Simulation summary

| compound | space group | functional | result |
|---|---|---|---|
| CaFeP₄O₁₂ | C2/c | hybrid DFT (HSE06) | size of the largest magnetic moment inside any iron atomic sphere 3.47 μ_B |
| FrYbS₂ | R3̄m | hybrid DFT (HSE06) | size of the largest magnetic moment inside any ytterbium atomic sphere 0.97 μ_B |